Simulation summary

crystal  space group  method  result
Ca₂Cu₅Al₁₂  R3̄m  r2SCAN meta-GGA  formation energy relative to the convex hull 89 meV atom⁻¹; cohesive energy Ec 3.73 eV per atom; electronic density of states at the Fermi level N(EF) 0.33 per eV per atom; γ_band 14.6 mJ/(mol K²); density 3.88 g/cm³
ZrTaSb  I4/mmm  r2SCAN meta-GGA  formation energy relative to the convex hull 13 meV atom⁻¹; cohesive energy Ec 5.94 eV per atom; electronic density of states at the Fermi level N(EF) 0.45 per eV per atom; γ_band 3.18 mJ/(mol K²); density 10.35 g/cm³; energy of formation including the spin-orbit interaction -0.548 eV per atom
Hf6PdSb2  P-62m  r2SCAN meta-GGA  formation energy relative to the convex hull 0.0 meV atom⁻¹; cohesive energy Ec 5.82 eV per atom; electronic density of states at the Fermi level N(EF) 0.51 per eV per atom; γ_band 10.89 mJ/(mol K²); density 12.42 g/cm³; energy of formation including the spin-orbit interaction -0.559 eV per atom
TaNbC  P3m1  r2SCAN meta-GGA  formation energy relative to the convex hull 3 meV atom⁻¹; cohesive energy Ec 7.98 eV per atom; electronic density of states at the Fermi level N(EF) 0.23 per eV per atom; γ_band 1.62 mJ/(mol K²); density 11.33 g/cm³; energy of formation including the spin-orbit interaction -0.648 eV per atom
Ca2Pt4CuAs3  P-4m2  r2SCAN meta-GGA  formation energy relative to the convex hull 93 meV atom⁻¹; cohesive energy Ec 4.69 eV per atom; electronic density of states at the Fermi level N(EF) 0.43 per eV per atom; γ_band 10.1 mJ/(mol K²); density 10.25 g/cm³; energy of formation including the spin-orbit interaction -0.730 eV per atom
Ba₂Rh₄InSb₃  P4̄m2  r2SCAN meta-GGA  formation energy relative to the convex hull 53 meV atom⁻¹; cohesive energy Ec 4.32 eV per atom; electronic density of states at the Fermi level N(EF) 0.65 per eV per atom; γ_band 15.2 mJ/(mol K²); density 8.37 g/cm³; energy of formation including the spin-orbit interaction -0.734 eV per atom
Au₆Zn₂Al  C2/m  r2SCAN meta-GGA  formation energy relative to the convex hull 22 meV atom⁻¹; cohesive energy Ec 3.21 eV per atom; electronic density of states at the Fermi level N(EF) 0.19 per eV per atom; γ_band 4.14 mJ/(mol K²); density 15.04 g/cm³; energy of formation including the spin-orbit interaction -0.217 eV per atom
Ca₂Ag₂Al  Immm  r2SCAN meta-GGA  formation energy relative to the convex hull 0.0 meV atom⁻¹; cohesive energy Ec 3.04 eV per atom; electronic density of states at the Fermi level N(EF) 0.39 per eV per atom; γ_band 4.65 mJ/(mol K²); density 4.48 g/cm³
Y₂Ni₂Si  Immm  r2SCAN meta-GGA  formation energy relative to the convex hull 9 meV atom⁻¹; cohesive energy Ec 5.09 eV per atom; electronic density of states at the Fermi level N(EF) 0.69 per eV per atom; γ_band 8.15 mJ/(mol K²); density 6.04 g/cm³
CuHgUI6  C2  r2SCAN+rVV10  formation energy relative to the convex hull 96 meV atom⁻¹; cohesive energy Ec 2.79 eV per atom; electronic density of states at the Fermi level N(EF) 0.17 per eV per atom; γ_band 3.51 mJ/(mol K²); density 6.22 g/cm³; energy of formation including the spin-orbit interaction -0.593 eV per atom
Ca₂RhIn₆  P3̄m1  r2SCAN meta-GGA  formation energy relative to the convex hull 102 meV atom⁻¹; cohesive energy Ec 3.11 eV per atom; electronic density of states at the Fermi level N(EF) 0.52 per eV per atom; γ_band 10.98 mJ/(mol K²); density 6.58 g/cm³
Zr₄PN₂  Cmcm  r2SCAN meta-GGA  formation energy relative to the convex hull 97 meV atom⁻¹; cohesive energy Ec 6.67 eV per atom; electronic density of states at the Fermi level N(EF) 0.41 per eV per atom; γ_band 6.72 mJ/(mol K²); density 6.69 g/cm³
BaZrZnAs₃  P2₁/m  r2SCAN+rVV10  formation energy relative to the convex hull 92 meV atom⁻¹; cohesive energy Ec 4.14 eV per atom; electronic density of states at the Fermi level N(EF) 0.40 per eV per atom; γ_band 5.64 mJ/(mol K²); density 5.73 g/cm³
SrCa₃Ni  P1̄  r2SCAN+rVV10  formation energy relative to the convex hull 43 meV atom⁻¹; cohesive energy Ec 2.70 eV per atom; electronic density of states at the Fermi level N(EF) 0.76 per eV per atom; γ_band 9.00 mJ/(mol K²); density 2.47 g/cm³
Rh₅Ga₆  Immm  r2SCAN meta-GGA  formation energy relative to the convex hull 10 meV atom⁻¹; cohesive energy Ec 4.70 eV per atom; electronic density of states at the Fermi level N(EF) 0.30 per eV per atom; γ_band 7.7 mJ/(mol K²); density 9.85 g/cm³
Ag3PuI2Cl6  C2/m  r2SCAN+rVV10  formation energy relative to the convex hull 54 meV atom⁻¹; cohesive energy Ec 3.12 eV per atom; electronic density of states at the Fermi level N(EF) 0.51 per eV per atom; γ_band 14.4 mJ/(mol K²); density 5.20 g/cm³; energy of formation including the spin-orbit interaction -1.126 eV per atom